First-principles data

Crystal	Space group	Case	Theory	Remark	DOS near EF (about ±0.2 eV) [states/eV per atom]
PdSrSi3	No. 107	(100) facet, thickness t = 10.7 Å	HSEsol	doubtful	0.296